First-principles data

When electron transport in claudetite (As$_{2}$O$_{3}$) (space group P2$_{1}$/c, No. 14) is calculated with r2SCAN with spin–orbit coupling, the Seebeck coefficient at 300 K (doping 1e+18 per cm³) is -545 μV/K, the Seebeck coefficient at 300 K (doping 1e+19 per cm³) is -349 μV/K, the Seebeck coefficient at 300 K (doping 1e+20 per cm³) is -165 μV/K and the Seebeck coefficient at 300 K (doping 1e+21 per cm³) is -49 μV/K. When Sr3CeFe2O9 (space group P-3m1) is calculated with r2SCAN+U, the field gradient Vzz (Fe) is 0.52 ×10²¹ V/m² and the field gradient's asymmetry (Fe) is 0.00.